We ran r²SCAN on K8Sc9Zr18O18N18 (#8) and found that its unit cell volume (142 atoms) is 1860 Å³.
We ran MACE-MPA-0 (machine-learned potential) on alpha-Zr (P63/mmc) and found that its volume of the unit cell (2 atoms) is 46.94 Å³.
We ran GGA-PBEsol on Au2AgZn (#166) and found that its unit cell volume (hexagonal axes) is 194.9 Å³, its number of atoms in the cell is 12 and its volume per atom is 16.24 Å³.
We ran GGA-PBEsol on Cd2Zn4Se3S3 (#1) and found that its unit cell volume is 268.5 Å³ and its number of formula units Z is 1.
We ran r²SCAN-L on Mg5PdIn (#123) and found that its unit cell volume (Z = 1) is 146.4 Å³ and its volume per atom is 20.91 Å³.
When Sb (#74) is calculated with MACE-MPA-0+D3(BJ) (machine-learned potential), the unit cell volume (4 atoms) is 119.4 Å³.
When K2WO4 (Fd-3m) is calculated with LDA, the unit cell volume is 918.4 Å³, the number of atoms in the cell is 56 and the volume per atom is 16.40 Å³.
When AlSnO(BO3) (Pnma) is calculated with r²SCAN, the volume of the conventional unit cell is 318.4 Å³ and the number of atoms in the cell is 28.
When Ta3C2H (R3m) is calculated with r²SCAN, the cell volume (hexagonal axes) is 197.1 Å³ and the number of formula units Z is 3.
When Y12Co5Bi (#71) is calculated with r²SCAN, the unit cell volume is 904.7 Å³ and the number of atoms in the cell is 36.
When CaAl2Si2-type BaCd2As2 (P-3m1) is calculated with PET-OMat-S (machine-learned potential), the volume of the unit cell (Z = 1) is 142.3 Å³ and the volume per atom is 28.46 Å³.
We ran PBE+D3 on GaP and found that its cell volume is 165.3 Å³, its number of formula units Z is 4 and its volume per atom is 20.66 Å³.